Computed values

Calculations on InNiSe2 in P-6m2 with PBEsol+DMFT yield an electronic heat capacity coefficient γ of 7.668 mJ/(mol K²).
Calculations on Sr2CaCu2 in P4/mbm with DFT (r2SCAN) yield an energy above hull of 71 meV/atom, a cohesive energy of 2.69 eV/atom, a states at Fermi level of 0.62 per eV per atom, an unenhanced Sommerfeld coefficient of 7.30 mJ/(mol K²) and a density of 3.78 g/cm³.
With DFT (r2SCAN), we obtain for La2FeC2 in C2/m an energy above hull of 64 meV/atom, a cohesive energy of 5.72 eV/atom, a states at Fermi level of 0.35 per eV per atom, an unenhanced Sommerfeld coefficient of 4.15 mJ/(mol K²) and a density of 6.52 g/cm³.
With PBEsol+DMFT, we obtain for Ca2NiO3F in P4/nmm an electronic heat capacity coefficient γ of 51.212 mJ/(mol K²).
Calculations on amorphous Hf54Sr46 oxide with r2SCAN+rVV10 (remark: a learned potential made the glass) yield a vibrational entropy at 300 K of 2.86 k_B per atom and a zero-point energy of 58.5 meV/atom.
With PBEsol+DMFT, we obtain for TiAl2 in Cmmm (+4.5% shear strain between [001] and [010]) an electronic heat capacity coefficient γ of 3.198 mJ/(mol K²).
Calculations on Co2Rh3Pt3 in Pmmm with DFT (r2SCAN) yield an energy above hull of 11 meV/atom, a cohesive energy of 5.43 eV/atom, a states at Fermi level of 0.85 per eV per atom, an unenhanced Sommerfeld coefficient of 16.00 mJ/(mol K²), a density of 15.14 g/cm³ and a formation energy with spin-orbit coupling of -0.078 eV/atom.
With PBEsol+DMFT, we obtain for FeIr6Cu in P4/mmm (-1.2% uniaxial strain along [110]) an electronic heat capacity coefficient γ of 30.416 mJ/(mol K²).
With PBEsol+DMFT, we obtain for ScNi2Al in P63/mmc an electronic heat capacity coefficient γ of 8.240 mJ/(mol K²).
Calculations on LaRhPdP2 in P4/nmm with DFT (r2SCAN) yield an energy above hull of 102 meV/atom, a cohesive energy of 5.15 eV/atom, a states at Fermi level of 0.29 per eV per atom, an unenhanced Sommerfeld coefficient of 3.40 mJ/(mol K²) and a density of 7.78 g/cm³.
Calculations on CaNi4B in P6/mmm with r2SCAN, quasi-harmonic to first order, at constant pressure, with the electrons' part, if any yield a heat capacity at constant pressure at 300 K by r2SCAN of 135.6 J/(mol K).
When ErMn2 (P63/mmc) is measured, the density is 8.83 g/cm³ (MgZn2 type, X-ray density, X-ray powder diffraction). Calculations on ErMn2 in P63/mmc with DFT (r2SCAN) yield an energy above hull of 11 meV/atom, a states at Fermi level of 0.75 per eV per atom, an unenhanced Sommerfeld coefficient of 5.28 mJ/(mol K²), a density of 7.89 g/cm³ and a net moment without 4f moments of 0.00 μB per formula unit.
With harmonic phonons (r2SCAN, with PBEsol's Born charges), we obtain for gadolinium oxytelluride (Gd2O2Te) in I4/mmm a ratio of the lowest phonon gap's upper edge to its lower (1 if there is no gap) by r2SCAN of 1.59, a zero-point energy by r2SCAN of 43.5 meV per atom, a vibrational entropy at 298 K by r2SCAN of 153.5 J/(mol K) and a harmonic heat capacity at 298 K by r2SCAN of 108.5 J/(mol K).
With PBEsol+DMFT, we obtain for the (1 1 0) surface of TaRuAu in I4mm (11.7 Å film) an electronic heat capacity coefficient γ of 5.286 mJ/(mol K²).
With DFT (r2SCAN), we obtain for BaCuGe in P-6m2 an energy above hull of 67 meV/atom, a cohesive energy of 3.68 eV/atom, a states at Fermi level of 0.70 per eV per atom, an unenhanced Sommerfeld coefficient of 4.92 mJ/(mol K²) and a density of 5.83 g/cm³.
Calculations on a-Al-Sc-O (cation ratio Al:Sc = 92:8) with r2SCAN+rVV10 (remark: a learned potential made the glass) yield a vibrational entropy at 300 K of 1.60 k_B per atom and a zero-point energy of 89.8 meV/atom.
Calculations on PdNi2Al in P4/mmm with PBEsol+DMFT yield an electronic heat capacity coefficient γ of 22.040 mJ/(mol K²).
Calculations on Co2Pd2Cu in I4mm with PBEsol+DMFT yield an electronic heat capacity coefficient γ of 113.30 mJ/(mol K²).
Calculations on FePdPt4P in P4/mmm with DFT (r2SCAN) yield an energy above hull of 8 meV/atom, a cohesive energy of 5.38 eV/atom, a states at Fermi level of 0.24 per eV per atom, an unenhanced Sommerfeld coefficient of 3.99 mJ/(mol K²), a density of 15.54 g/cm³ and a formation energy with spin-orbit coupling of -0.373 eV/atom.
Experiment gives ThS (Fm-3m) a cohesive energy of 6.55 eV per atom (heat of atomization), a Sommerfeld coefficient of 3.7 mJ/(mol K²) (fit below 4.2 K, corrected to stoichiometric ThS, isoperibol calorimetry), a density of 9.5 g/cm³ (cubic, 293 K) and a formation enthalpy of -418.7 kJ/mol, or -2.17 eV/atom (face-centred cubic). With DFT (r2SCAN), we obtain for rock salt thorium monosulfide (ThS) an energy above hull of 0.0 meV/atom, a cohesive energy of 6.49 eV/atom, a states at Fermi level of 0.63 per eV per atom, an unenhanced Sommerfeld coefficient of 2.96 mJ/(mol K²), a density of 9.36 g/cm³ and a formation energy with spin-orbit coupling of -2.026 eV/atom.
With DFT (r2SCAN), we obtain for VWCr2 in F-43m an energy above hull of 141 meV/atom, a cohesive energy of 4.80 eV/atom, a states at Fermi level of 0.78 per eV per atom, an unenhanced Sommerfeld coefficient of 7.36 mJ/(mol K²), a density of 10.5 g/cm³ and a formation energy with spin-orbit coupling of 0.107 eV/atom.
Calculations on AgGeTeO6 in C2/c with DFT (r2SCAN) yield an isochoric heat capacity (50 K) of 24.3 J/(mol K), an isochoric heat capacity (100 K) of 63.0 J/(mol K), an isochoric heat capacity (200 K) of 125.1 J/(mol K), an isochoric heat capacity (298 K) of 162.9 J/(mol K), an isochoric heat capacity (600 K) of 205.2 J/(mol K) and an isochoric heat capacity (1000 K) of 216.9 J/(mol K).
Calculations on Y6SiAs2Se3 in C2/m with DFT (r2SCAN) yield an energy above hull of 6 meV/atom, a cohesive energy of 5.41 eV/atom, a states at Fermi level of 0.28 per eV per atom, an unenhanced Sommerfeld coefficient of 8.0 mJ/(mol K²) and a density of 5.35 g/cm³.
With DFT (r2SCAN), we obtain for Rb4MgCdPb2 in C2/m a vibrational entropy (50 K) of 128.0 J/(mol K), a vibrational entropy (100 K) of 241.6 J/(mol K), a vibrational entropy (200 K) of 371.2 J/(mol K), a vibrational entropy (298 K) of 449.6 J/(mol K), a vibrational entropy (600 K) of 588.0 J/(mol K) and a vibrational entropy (1000 K) of 689.6 J/(mol K).